monoclinic C15H12N2O2S [P21, #4] by r²SCAN+rVV10 shifted to the HSE06 gap => index of refraction at 589 nm almost perpendicular to the ab-plane 1.77, b-axis refractive index at 589 nm 1.87, 589 nm refractive index along an indicatrix axis inclined at 5° to a 2.10